Simulation summary

Q: What does DFT (r2SCAN) give for Ag2In8Sb4As3Te3 (C2, #5)?
A: The net moment is 0.00 μB/formula unit.

Task: estimate the DFT (r2SCAN) result for Mn2PdAuSb2 (P-4m2) (remark: another spin order may be lower).
Answer: magnetic moment 9.05 μB/formula unit

Q: What does DFT (r2SCAN) give for SmRh6As4 (P-6m2, #187) (remark: 4f moments left out)?
A: The magnetic moment per formula unit is 0.00 μB.

Q: What does DFT (r2SCAN) give for Ba2Sn3S8 (C2/m, #12)?
A: The net moment per formula unit is 0.00 μB.

Q: What does vdW-DF-cx give for Sr2Co2O5 (Ima2)?
A: The magnetic moment is 1.15 μB/formula unit.

Q: What does DFT (PBE) give for LuVCd (Fmm2, #42)?
A: The net magnetic moment per f.u. is 0.00 μ_B.

Task: estimate the r2SCAN+rVV10 result for ReAlSi (C2/m).
Answer: magnetic moment 0.00 μB/formula unit

Task: estimate the r2SCAN+rVV10 result for W3Te2Se4 (Cmcm, #63).
Answer: total magnetic moment 0.00 μB per formula unit